Calculated properties

We ran DFT (PBEsol) on MgHf<sub>2</sub>Pt<sub>4</sub>Zn [R-3m] and found that its unit-cell volume (hexagonal axes) is 393.6 Å³ and its number of formula units Z is 3.

When TiCrSb [P-62m] is calculated with DFT (PBE), the unit cell volume (Z = 3) is 159.2 Å³.

We ran r2SCAN+rVV10 on NbOCl [R3m] and found that its volume of the unit cell (hexagonal axes) is 135.3 Å³ and its number of atoms in the cell is 9.

When CdZn<sub>9</sub> [Amm2] is calculated with SevenNet-0 (machine-learned potential) (remark: doubtful: it relaxed to a cell whose proportions differ from the given one's by over 8%), the unit cell volume is 322.9 Å³ and the number of formula units Z is 2.

We ran PET-OMat-S (machine-learned potential) on Nb2VRh [P4/mmm] and found that its unit-cell volume is 64.13 Å³ and its number of formula units Z is 1.

We ran DFT-LDA on farringtonite (Mg<sub>3</sub>(PO<sub>4</sub>)<sub>2</sub>) and found that its cell volume V is 306.5 Å³ and its number of formula units Z is 2.

When RbScO2 [P212121] is calculated with r2SCAN meta-GGA, the unit cell volume (16 atoms) is 301.3 Å³.

We ran HSE06 hybrid DFT on rock-salt NaBr and found that its volume of the conventional unit cell (8 atoms) is 217.1 Å³ and its volume per atom is 27.14 Å³.

When YB [Cmcm] is calculated with r2SCAN+rVV10, the conventional cell volume (Z = 4) is 146.2 Å³ and the volume per atom is 18.28 Å³.

We ran PET-OMat-S (machine-learned potential) on CsCl-type RuAl and found that its volume of the unit cell (2 atoms) is 27.14 Å³.

When BaBeS2 [C2/c] is calculated with r2SCAN+rVV10, the unit-cell volume is 355.8 Å³ and the number of atoms in the cell is 16.

We ran DFT (PBEsol) on MnCo<sub>3</sub>Ga<sub>4</sub> [P4/mmm] and found that its unit cell volume is 94.17 Å³ and its number of atoms in the cell is 8.

We ran r2SCAN meta-GGA on WCrSn [I4/mmm] and found that its unit cell volume is 208.7 Å³ and its number of formula units Z is 4.

When In<sub>3</sub>PAsN [Pm] is calculated with MACE-MPA-0 (machine-learned potential), the unit cell volume (Z = 2) is 279.2 Å³ and the volume per atom is 23.27 Å³.

When NaVO<sub>2</sub>S [P4/mmm] is calculated with PET-OMat-S (machine-learned potential), the unit cell volume is 68.61 Å³ and the number of atoms in the cell is 5.

We ran DFT-LDA on Ga<sub>4</sub>TeSe<sub>2</sub>S [Cm] and found that its cell volume V is 352.5 Å³ and its number of formula units Z is 2.